* Al2Zr2O7/3C-SiC: dielectric-dependent PBE0 (remark: a learned potential made the glass; this method failed its lab check) computed insulator gap 6.334 eV
* InAl7P6As2 (Cm), neutral In-on-Al antisite (site 2 of 7), 32-atom cell, from the pure elements: HSE06 defect formation energy 0.81 eV
* MgSnF4 (#36): r2SCAN mean Bader charge (Mg) 1.80 e, mean Bader charge (Sn) 1.63 e, mean Bader charge (F) -0.86 e
* AgAuGa4 (#123): r2SCAN mean Bader basin volume (Ag) 20.9 Å³, mean Bader basin volume (Au) 24.4 Å³, mean Bader basin volume (Ga) 17.3 Å³